Calculated properties

r²SCAN+rVV10 predicts that Co2PdTa4S12 (C2/m) has a mean energy of the filled sulfur 3p states measured from the Fermi level of -3.48 eV.
HSE06 with r²SCAN's spin-orbit shift gives Mg(OH)2 on BiClTe a theoretical band gap of the top layer of 4.69 eV.
r²SCAN+rVV10 predicts that IrOF2 (Pca21) has a net spin moment of 0.21 μB per atom.
r2SCAN predicts that Zr2S (Pnma) has a distance between the nearest zirconium and sulfur atoms of 2.58 Å.
r²SCAN + SOC predicts that Li3PaTi4O12 (Im-3) has a r2SCAN+SOC band gap of 1.97 eV.
r²SCAN+rVV10 predicts that tetragonal germanium dioxide (110) on cubic cesium hexafluorogermanate (110) has a W_sep of 0.60 J/m², a closest atomic contact across the interface of 2.03 Å and an interface dipole Δ of 2.91 eV.
HSE06 predicts that CeGaSn2Cl8 (P-1) has a theoretical Eg (direct) of 4.10 eV.
r2SCAN predicts that YNiRuGa2 (I-4m2) has a ruthenium electric field gradient (Vzz) of 1.29 ×10²¹ V/m², an asymmetry parameter of the electric field gradient at Ru of 0.00, a Ru NQCC (absolute value) of 14.3 MHz, a highest ν_NQR(Ru) of 4.29 MHz, a gallium electric field gradient (Vzz) of -5.00 ×10²¹ V/m² and an asymmetry parameter of the electric field gradient at Ga of 0.45.
r2SCAN gives La2MgAl7 (P-4m2) an interband ε2 at 0.5 eV of 59, an interband ε2 at 0.75 eV of 46, an interband ε2 at 1 eV of 35, an interband ε2 at 1.25 eV of 30, an interband ε2 at 1.5 eV of 30 and an interband ε2 at 2 eV of 26.
HSE06 predicts that FeAlTeO6 (P-31c) has an optical dielectric constant of 4.29, a refractive index (RI) of 2.07, a linear birefringence of 0.018, a reflectance in the transparent region below the gap of 0.121 and an optical polarizability of 11.5 Å³ per formula unit.
r2SCAN gives CaMgGe (Pnma) an average partial charge on calcium by Bader partitioning of 1.35 e, an average partial charge on magnesium by Bader partitioning of 1.47 e and an average partial charge on germanium by Bader partitioning of -2.83 e.
r2SCAN predicts that Cr2MnFe (Pmmm) has a Cr 3d partial density of states at the Fermi level per eV per Cr atom of 0.46, a Mn 3d partial density of states at the Fermi level per eV per Mn atom of 0.21 and a Fe 3d partial density of states at the Fermi level per eV per Fe atom of 1.14.
r²SCAN+rVV10 gives SnS3 (P21/m) a net spin moment of 0.00 μB per atom.
GAM gives the (010) face of InGa3AlSb5 (Cm) (8.8 Å film) a theoretical Eg of 0.77 eV.
r²SCAN with HSE06 band edges predicts that a missing barium atom (VBa) in B1 barium monoxide (in the growth that favours it most) has a defect formation enthalpy with the Fermi energy at midgap of 0.58 eV.
r2SCAN predicts that Sr4GeN4 (C2/c) has a root-mean-square displacement of Sr along one axis at 298 K of 0.091 Å, a root-mean-square displacement of Ge along one axis at 298 K of 0.073 Å and a root-mean-square displacement of N along one axis at 298 K of 0.098 Å.
HSE06 gives Rh3Mg2In (P4/mmm) a theoretical Eg of 0.00 eV.
DD-RSH-CAM predicts that chlorine replacing oxygen (ClO) in X2-YSO (site 8f at 0.09 0.5 0.14) has an E(+1/-1) - E_VBM of 6.05 eV and an E_CBM - E(+1/-1) of 2.20 eV.
r²SCAN+rVV10 gives a neutral Ga vacancy in Ga2TeSe2 (I41md) (Ga-rich) a formation energy of the unrelaxed defect of 4.26 eV and a total magnetic moment change ΔM of 1 Bohr magnetons.
r2SCAN gives BaY4Zn5 (P4/mmm) an absorption cross section per particle volume (C_abs/V) for a small sphere immersed in water, 400 to 700 nm of 18 μm²/μm³ and an absorption cross section per particle volume (C_abs/V) for a small sphere immersed in water, 700 to 1350 nm of 7.3 μm²/μm³.
r²SCAN shifted to the HSE06 gap gives Ca3SnS4 (P4/mmm) a n(0) of 3.01, an optical dielectric constant of 9.08, a real part of the complex refractive index at 589 nm of 3.06, an optical anisotropy Δn in the long-wavelength limit of 0.749, a birefringence Δn at 589 nm of 0.560 and a photon energy at which the direct absorption coefficient reaches 1 μm⁻¹ of 0.75 eV.
r²SCAN+U predicts that CaMgNiF6 (P-31c) has a Bader volume averaged over Ca sites of 12.0 Å^3, a Bader volume averaged over Mg sites of 4.4 Å^3, a Bader volume averaged over Ni sites of 8.7 Å^3 and a Bader volume averaged over F sites of 14.7 Å^3.
r2SCAN predicts that CoNi3Ga4 (I4/mmm) has an atomic volume of 11.9 Å³/atom.
HSE06 + SOC gives conduction electrons in CuAu-ordered copper aluminum sulfide a maximum PF/τ at 300 K with a Seebeck coefficient of at least 100 μV/K in magnitude of 2.1 ×10¹⁰ W/(m K² s) and a maximum PF/τ at 600 K with a Seebeck coefficient of at least 100 μV/K in magnitude of 20 ×10¹⁰ W/(m K² s).
r2SCAN gives PrBi2O4Br (P4/mmm) a bismuth electric field gradient (Vzz) of -19.1 ×10²¹ V/m², an asymmetry parameter of the electric field gradient at Bi of 0.00, a Bi NQCC (absolute value) of 195 MHz, a highest ν_NQR(Bi) of 32.5 MHz, an oxygen electric field gradient (Vzz) of 7.64 ×10²¹ V/m² and an asymmetry parameter of the electric field gradient at O of 0.87.
r²SCAN+U predicts that NiTi2O2(PO4)2 (P21/c) (at 600 K) has a third-order anharmonic force in classically sampled thermal configurations as a percent of the harmonic force of 19, a percentage contribution of four-phonon processes to the scattering of heat-carrying phonons of 16 and a coherences' conductivity κC as a percentage of total lattice thermal conductivity of 26.
r2SCAN predicts that Ca8Fe3N8 (C2/m) has a volume-normalized absorption cross-section of a small spherical particle in water, averaged over λ = 400–700 nm of 8.8 μm² per μm³.
r2SCAN gives HfCo (Cmcm) an average partial charge on hafnium by Bader partitioning of 1.39 e and an average partial charge on cobalt by Bader partitioning of -1.39 e.
r²SCAN+U gives Mn3Al4Cr2O12 (C2/m) a net spin moment of 0.00 μB per atom.
PBEsol gives gamma-cesium lead triiodide (Pnma) (-0.8% uniaxial strain along [100]) an E_strain of 0.077 meV atom⁻¹ and a uniaxial stress (tension positive) of -0.075 GPa.
HSE06 gives Ti2Si5C7 (R3m) a softest optical mode frequency at q = 0 (negative if unstable) of 58.03 cm⁻¹.
r²SCAN+rVV10 with HSE06 band edges gives Pn-3m Cu2O(110) on F-43m CdSe(110) an Ev(film) - Ev(substrate) of 0.394 eV and an Ec(film) - Ec(substrate) of 0.956 eV.